Calculated properties

BiInRb2Cl6 (R3, no. 146) was studied in hybrid DFT (HSE06), where its cell volume (hexagonal axes) equals 1091 Å³ and its number of formula units Z equals 3.
Within r²SCAN+U, Li3NiMnO5 (C2/m) is found to have a cell volume (40 atoms) of 331.6 Å³ and a volume per atom of 8.290 Å³.
VBO4 (I-4, no. 82) was studied in DFT (r2SCAN), where its cell volume (12 atoms) equals 168.1 Å³.
Within DFT (PBEsol), AlGaNSb (Pmm2, no. 25) is found to have a cell volume of 73.62 Å³ and a number of formula units Z of 1.